- c-In$_{2}$O$_{3}$, point defect C$_{\mathrm{O}}$: r2SCAN (remark: C_O(+6) may not be converged) metastable transition level above valence band (+6/+5) 0.59 eV
- wurtzite AlN (space group P6$_{3}$mc), Zn$_{\mathrm{Al}}$–C$_{\mathrm{N}}$: r2SCAN (remark: C_N–Zn_Al(+3) has rearranged away from the named sites) metastable transition level above valence band (+3/+2) 0.76 eV
- sapphire (Al$_{2}$O$_{3}$), N$_{\mathrm{O}}$–Ge$_{\mathrm{Al}}$: PBE0 (remark: Ge_Al–N_O(+4) may not be converged) metastable transition level above valence band (+4/+3) 0.92 eV
- ferroelectric orthorhombic HfO$_{2}$, Ti$_{\mathrm{Hf}}$–Mg$_{\mathrm{Hf}}$: HSE06 (remark: the host may rearrange around Mg_Hf–Ti_Hf(0)) metastable transition level above valence band (0/-1) 1.91 eV, metastable transition level below conduction band (0/-1) 4.17 eV